Computed values

We ran r2SCAN+rVV10 on amorphous Ge26Se7Te67 (remark: a learned potential made the glass; its conductivities tend to be high) and found that its κ_min (Cahill-Pohl, 300 K) is 0.24 W/(m K), its Cahill minimum lattice thermal conductivity κ_min at high temperature is 0.24 W/(m K), its vL is 2.22 km s⁻¹ and its shear-wave velocity VS is 1.19 km s⁻¹.
When CH3LiO3 (Pna21) is calculated with r2SCAN+rVV10 shifted to the HSE06 gap, the refractive index along the a axis at 589 nm is 1.53, the nb(589 nm) is 1.39 and the refractive index nc at 589 nm is 1.58.
When InGeTe (R-3m) (start: HSE06) is calculated with G0W0 from HSE06 with spin-orbit coupling, the classification margin from one-shot GW is 0.31 eV, the signed inversion gap at the G0W0 level (negative when bands are inverted) is -0.31 eV and the persistent inversion energy in the single-shot GW approximation is -0.31 eV.
We ran SevenNet-0 (machine-learned potential) on Ag2CdGeSe2Te2 (C2) (remark: without LO-TO splitting) and found that its highest-frequency Γ mode without LO–TO splitting is 225 cm^-1.
We ran r2SCAN with spin–orbit coupling on n-type conduction in La2MoO6 (I-42m) and found that its absolute Seebeck coefficient S(T = 300 K) at doping level N = 1e+18 cm⁻³ is -780 μV K⁻¹, its absolute Seebeck coefficient S(T = 300 K) at doping level N = 1e+19 cm⁻³ is -582 μV K⁻¹, its absolute Seebeck coefficient S(T = 300 K) at doping level N = 1e+20 cm⁻³ is -384 μV K⁻¹ and its absolute Seebeck coefficient S(T = 300 K) at doping level N = 1e+21 cm⁻³ is -189 μV K⁻¹.
When Sr2MnAs2 (Ibam) is calculated with r2SCAN+rVV10 and PBEsol+U, the band center of the strongest IR absorption is 121 cm^-1, the IIR of the strongest band is 235 km/mol, the total infrared intensity is 1157 km/mol and the maximum polar-mode LO frequency ωLO is 237 cm^-1.
When SrFeGe3 (I4mm) is calculated with r2SCAN with spin–orbit coupling, the magneto-crystalline anisotropy energy density K_MCA is -1.01 MJ/m³ and the magnetic anisotropy ΔE is -0.63 meV per magnetic atom.
When AgNiTe (P4/nmm) is calculated with r²SCAN, the formation energy from the elements is 0.0 eV/atom.
We ran r2SCAN with HSE06 band edges on a lithium-site vacancy in ferroelectric LiTaO3 (R3c) (under the most favorable growth conditions for the defect) (remark: further charges may be stable) and found that its E_form (EF at midgap) is 0.38 eV.
When Ca5Pd6Sn (Immm) is calculated with r²SCAN, the width of the hyperbolic region is 0.00 eV and the average interband contribution to Im(ε) in the 800–2500 nm range is 40.
We ran r2SCAN+U+rVV10 on TlFe2PdCl8 (C2/m) and found that its magnitude of the spin contribution to the iron magnetic moment in the presence of SOC is 3.82 μB and its magnitude of the spin contribution to the palladium magnetic moment in the presence of SOC is 0.46 μB.
We ran r²SCAN on Ba2PdPoO6 (Fm-3m) and found that its conduction-band density-of-states effective mass is 3.0 mₑ, its Nc at 300 K is 1.3e+20 cm^-3, its spacing of the two lowest CBs is 0.00 eV, its hole mass is 0.076 mₑ, its density of states effective mass of holes is 0.27 mₑ and its VB effective density of states at 300 K is 3.5e+18 cm^-3.